Q: What does HSE06 give for InCrF6 [R-3, rhombohedral]?
A: The sizes of the largest moments within atomic spheres (Cr) is 2.44 μB.

Task: estimate the r²SCAN result for LaNbSi3 [P63/mmc, hexagonal].
Answer: mean interband ε2 from 800 to 2500 nm 20

Q: What does r²SCAN give for the 193Ir Mössbauer spectrum of Mg3Ir2In3 [P-62m]?
A: The isomer shift against Ir metal (Ir) is -0.12 mm/s.

Q: What does r²SCAN give for MgCuAu6 [P4/mmm] (remark: metallic, and in good metals electrons carry most of the heat)?
A: The bulk over shear modulus is 6.13, the longitudinal sound speed is 3.29 km/s, the transverse sound speed is 1.21 km/s, the mean sound speed is 1.37 km/s, the Debye temperature is 160 K and the minimum lattice thermal conductivity is 0.49 W/(m K).

Q: What does r²SCAN+U give for K2NaNpO4 [P2/m, monoclinic]?
A: The site moments (Np) is 1.74 μB.

Task: estimate the PBE0 result for Mg3HgS4 [P-43m, cubic].
Answer: net moment 0.0 μB/atom

Task: estimate the PBEsol result for LuNiCuZn [R3m, rhombohedral].
Answer: bulk modulus 95 GPa

Q: What does r²SCAN with HSE06 band edges give for Mg on Al's site in Ca2Al2O5 [Fmmm] (site 8g at 0.32 0 0) (remark: further charges may be stable)?
A: The zero phonon line (electron capture at charge 0) is 4.36 eV, the relaxation energy (electron capture at charge 0) is 1.13 eV, the mean phonon energy (electron capture at charge 0) is 64 meV, the lower bound on the Huang Rhys factor (electron capture at charge 0) is 17.5, the classical barrier to nonradiative capture (electron capture at charge 0) is 2.31 eV and the emission peak if radiative (electron capture at charge 0) is 3.23 eV.